DFT results

formula & symmetry & theory & result \\
\hline
ordered Cd$_{0.375}$Mg$_{0.625}$S$_{0.75}$Se$_{0.25}$ & P3m1 & MACE-MPA-0 (machine-learned potential) & volume of the conventional unit cell 405.1 Å³; number of atoms in the cell 16; volume per atom 25.32 Å³ \\
L21 Ni$_2$MgSn & - & MACE-MPA-0 (machine-learned potential) & volume of the conventional unit cell 234.4 Å³; number of formula units Z 4 \\
Zr$_2$N$_2$Se & P$\bar{3}$m1 & PET-OMat-S (machine-learned potential) & volume of the conventional unit cell 77.43 Å³; number of formula units Z 1 \\
PbTi$_4$O$_9$ & C2 & PBEsol & volume of the conventional unit cell (28 atoms) 377.0 Å³ \\
Ba18Y11BiMo6O54 & C2/m & r2SCAN & volume of the conventional unit cell (Z = 2) 2788 Å³ \\
Tl3ScIn2Se6 & I4/mcm & r2SCAN+rVV10 & volume of the conventional unit cell (Z = 4) 1332 Å³ \\
CsAlSe$_2$ & C2/c & r2SCAN & volume of the conventional unit cell (16 atoms) 557.1 Å³; volume per atom 34.82 Å³ \\
Ag3PSe4 & P-43m & WC & volume of the conventional unit cell 195.5 Å³; number of atoms in the cell 8 \\